First-principles data

Q: What does r2SCAN meta-GGA give for Li3In2Se4F (No. 119)?
A: The total spin moment per formula unit is 0.00 μB.

Task: estimate the HSE06 hybrid DFT result for TlCuThSe3 (No. 63).
Answer: total spin moment per formula unit 0.00 μB

Q: What does r2SCAN meta-GGA give for Ti7Ta(CO3)16 (P-1) (remark: the magnetic order is undecided)?
A: The total spin moment per formula unit is 0.85 μB.

Task: estimate the r2SCAN+rVV10 result for ErGaF6 (Fm-3m) (remark: 4f moments left out).
Answer: total spin moment per formula unit 0.00 μB

Task: estimate the r2SCAN meta-GGA result for Fe4CoGa (No. 123).
Answer: total spin moment per formula unit 12.2 μB

Task: estimate the r2SCAN+rVV10 result for Cs3AsS4 (No. 217).
Answer: total spin moment per formula unit 0.00 μB

Q: What does r2SCAN+rVV10 give for KLa3Te4 (No. 166)?
A: The total spin moment per formula unit is 0.00 μB.

Q: What does HISS give for V4Rh4As3P (No. 6) (remark: another spin order may be lower)?
A: The total spin moment per formula unit is 9.24 μB.

Task: estimate the Hartree-Fock result for CsErS2 (No. 166) (remark: other calculations of this phase find no net moment).
Answer: total spin moment per formula unit 3.0 μB

Q: What does r2SCAN+rVV10 give for K2CeAcTe4 (No. 10)?
A: The total spin moment per formula unit is 0.00 μB.

Q: What does r2SCAN+rVV10 give for Na2SrHgP2 (No. 26)?
A: The total spin moment per formula unit is 0.00 μB.

Q: What does HISS give for VInO2 (No. 166) (remark: another spin order may be lower)?
A: The total spin moment per formula unit is 2.00 μB.